According to PBEsol, FeAu4 in I4/mmm, #139 has a total spin moment of 2.99 μB per formula unit.

According to r2SCAN+rVV10, YRu3O9 in Cmc21 has a total magnetic moment of 0.00 μB/formula unit.

At the r²SCAN level, NdCu2Si2 in I4/mmm, #139 (remark: 4f moments left out) shows a net magnetic moment of 0.00 μB/formula unit.

According to r²SCAN, Nd4TaN5 in C2/m, #12 (remark: 4f moments left out) has a total spin moment of 0.00 μB/formula unit.

According to r2SCAN+U, manganese(III) oxychloride (MnOCl) in P2_1/m, #11 has a net moment of 0.00 μB/formula unit.

At the r2SCAN+rVV10 level, sodium hexafluorostannate (Na2SnF6) in P4_2/mnm, #136 shows a magnetic moment per formula unit of 0.00 μB.

At the r2SCAN+rVV10 level, TbP3S6 in P2_1/m, #11 (remark: 4f moments left out) shows a magnetic moment of 0.00 μB per formula unit.

At the r²SCAN level, LuCr2Si2 in I4/mmm, #139 shows a magnetic moment per formula unit of 0.00 μB.